Computed values

Compound; Symmetry; Theory; Remark; Total spin moment per formula unit [μB]
Mg4VO5; I4/m, tetragonal; r²SCAN+D3(BJ)-ATM; not the ground state; 3.0